Computed values

Task: estimate the r2SCAN with HSE06 band edges result for a largely disordered AlHf/a-Al₂O₃ gate stack, with 4.5 interfacial O atoms per nm² (remark: a learned potential made the glass; doubtful).
Answer: E_F − E_v at the interface 4.984 eV

Task: estimate the r2SCAN meta-GGA result for CsNa4Cu3F12 (space group Im-3).
Answer: net spin moment 0.10 μB per atom

Task: estimate the r2SCAN meta-GGA result for Ag3(SeO4)F (space group P-43m).
Answer: formation energy -0.66 eV per atom

Q: What does HSE06 hybrid DFT give for monoclinic In₂GaAlAs₃P (space group Cm)?
A: The mean interatomic distance between arsenic and its 4 nearest neighbouring atoms is 2.537 angstrom and the mean interatomic distance between phosphorus and its 4 nearest neighbouring atoms is 2.509 angstrom.